DFT results

r2SCAN with HSE06 band edges gives the point defect v(S) in orthorhombic Li3BS3 (space group No. 62) (4c position, (x, y, z) = (0.3, 0.25, 0.16)) a double donor level (2+/+) above Ev of 1.72 eV, a double donor level (2+/+) below Ec of 2.42 eV, a donor level (+/0) above Ev of 1.88 eV and a donor level (+/0) below Ec of 2.26 eV. HSE06 hybrid DFT predicts that the point defect Zr(Al) in amorphous Al50N50 (remark: this method missed its lab check in oxides; a learned potential made the glass; only 3 of 6 sites gave a value) has a σ of the vertical level E − EV over sites, q = -1 → 0 of 0.93 eV. r2SCAN+rVV10 shifted to the HSE06 gap predicts that monoclinic BSe2 (space group No. 14) has a refractive index extrapolated to infinite wavelength of 2.33, an electronic contribution to the dielectric constant of 5.42, a refractive index at a wavelength of 589 nm of 2.48, an optical anisotropy Δn in the long-wavelength limit of 0.785, a birefringence at 589 nm of 0.943 and an E_onset (direct absorption, α = 1/μm) of 3.05 eV. r2SCAN meta-GGA predicts that tetragonal HgBeSe2 (space group No. 122) (remark: signs depend on the cell's orientation) has a SHG coefficient d14 of 48.3 pm/V.